Simulation summary

When MgFeGa4 (#51) is calculated with r2SCAN, the net spin moment is 0.00 μB/atom.

We ran r2SCAN on the 99Ru nuclear gamma resonance (NGR) spectrum of Sc4RuCu2Zn (#166) and found that its ruthenium isomer shift referenced to metallic ruthenium is 0.15 mm/s, its ruthenium nuclear quadrupole coupling e²Qq is 0.12 mm/s, its Vzz at the Ru nucleus is 1.59 ×10²¹ V/m² and its Ru-site field-gradient asymmetry parameter is 0.00.

We ran SevenNet-0 (machine-learned potential) on Ca2LaTaO6 (#12) and found that its bulk modulus is 124 GPa.

We ran r²SCAN+U on K2Ce2CoO6 (#12) and found that its Curie-Weiss temperature θCW is -0.95 K.

We ran r2SCAN on EuScIn6 (#123) and found that its magnitude of the Sc quadrupole coupling constant is 6.11 MHz and its Sc NQR frequency ν_NQR (highest line) is 1.31 MHz.

We ran r²SCAN+U on Sr4GaMoO8 (#65) and found that its Néel point is 3.6 K, its mean-field transition temperature TMF is 5.4 K, its Curie-Weiss temperature θCW is -4.7 K, its energy width of the spin-wave spectrum is 2.9 meV, its fastest spin-wave speed is 2.4 km/s and its smallest spin wave velocity is 0.64 km/s.

When Y2Ge2O7 (P21/c) is calculated with r2SCAN, the enthalpy of formation is -2.81 eV/atom.

We ran HSE06 on As4Te3 (#166) and found that its calculated E_gap is 0.00 eV.

When Zr3Cu3O (Fd-3m) is calculated with r²SCAN+rVV10, the net spin moment is 0.00 μB/atom.

We ran r2SCAN on Sr3Pd4Ga2 (#12) and found that its spectral width of the hyperbolic regime is 0.00 eV and its absorptive part ε2 of the interband dielectric function averaged from 800 to 2500 nm is 33.

We ran r2SCAN on Co2Hf2NbN5 (#1) and found that its lowest energy among non-FM spin configurations, referenced to FM is -44 meV per magnetic atom.

We ran r2SCAN on Y8ZnIn3 (#186) and found that its elastic stiffness constant C11 is 89.7 GPa, its elastic stiffness constant C12 is 49.8 GPa, its elastic stiffness constant C13 is 34.7 GPa, its elastic stiffness constant C33 is 85.3 GPa and its elastic stiffness constant C44 is 34.6 GPa.